Crystal & Symmetry & Method & Result \\
\hline
FeS & P321 & r2SCAN & energy above competing phases 59 meV/atom \\
SrNi$_2$F$_6$ & I$\bar{4}$2m & r2SCAN & energy above competing phases 51 meV/atom \\
BeSiN$_2$ (beryllium silicon nitride) & Pna2$_1$ & r2SCAN & energy above competing phases 26 meV/atom \\
RbIrPbH$_6$ & R3m & r2SCAN & energy above competing phases -6 meV/atom \\
CaGa2O4 & P21/m & r2SCAN & energy above competing phases 19 meV/atom \\
Ca2Hf3Ta2O13 & P1 & r2SCAN & energy above competing phases 55 meV/atom; cohesive energy 7.29 eV/atom \\
Rb2Ba2Te3 & I213 & r2SCAN+rVV10 & energy above competing phases 38 meV/atom \\
Rb$_5$TeCl$_3$ & P4/nmm & r2SCAN+rVV10 & energy above competing phases 27 meV/atom \\
SrOs$_2$O$_6$ & R32 & r2SCAN & energy above competing phases 88 meV/atom \\
Li2CO3 & Cc & r2SCAN & energy above competing phases 44 meV/atom \\
KFe$_3$GeO$_7$ & P3 & r2SCAN & energy above competing phases -1 meV/atom \\
K$_2$SiTe$_4$ & P$\bar{1}$ & r2SCAN+rVV10 & energy above competing phases 25 meV/atom \\
Th$_3$MnSb$_4$N$_2$ & P4/nmm & r2SCAN & energy above competing phases 7 meV/atom \\
monoclinic CsCu₂AuTe₂ & C2/m & r2SCAN+rVV10 & energy above competing phases 42 meV/atom \\
Ca$_3$BiF$_4$ & P4/mmm & r2SCAN+rVV10 & energy above competing phases 1 meV/atom; states at Fermi level 0.07 per eV per atom \\
(HF)$_3$(NF$_3$) & P1 & r2SCAN+rVV10 & energy above competing phases 30 meV/atom \\
TiNi$_2$ZnSb$_2$ & I$\bar{4}$2d & PBE & energy above competing phases -67 meV/atom \\
FeRuO$_3$F$_2$ & P$\bar{1}$ & r2SCAN & energy above competing phases 58 meV/atom \\
LiMnO2 & Cmc21 & r2SCAN+U+rVV10 & energy above competing phases 50 meV/atom \\
NaCa2ScO4 & Fmm2 & r2SCAN & energy above competing phases 55 meV/atom \\
RhNbO$_4$ & Imma & r2SCAN & energy above competing phases 19 meV/atom \\
NaB$_2$F$_7$ & Pnn2 & PBE & energy above competing phases 5 meV/atom \\
YCuAsH & P3m1 & PBE & energy above competing phases 12 meV/atom \\
AgF (argentous fluoride) & R$\bar{3}$m & r2SCAN & energy above competing phases 14 meV/atom \\
NaLaMgSb2 & P21/m & r2SCAN & energy above competing phases 48 meV/atom \\
ScRh$_2$B$_2$ & Fddd & r2SCAN & energy above competing phases 136 meV/atom; states at Fermi level 0.44 per eV per atom \\
LiBaVO4 & Cc & r2SCAN+rVV10 & energy above competing phases 36 meV/atom \\
K$_2$Si$_5$S$_{11}$ & P1 & r2SCAN+rVV10 & energy above competing phases 29 meV/atom \\
Tl$_4$BSe$_3$Cl & R3m & r2SCAN & energy above competing phases 37 meV/atom \\
Si$_2$B$_{11}$O$_{10}$S$_7$ & P$\bar{3}$ & r2SCAN+rVV10 & energy above competing phases 37 meV/atom \\
Mn3AgC & Pm-3m & r2SCAN & energy above competing phases 22 meV/atom; states at Fermi level 0.31 per eV per atom \\
Tc3B4C & P-6m2 & r2SCAN & energy above competing phases 25 meV/atom; states at Fermi level 0.23 per eV per atom \\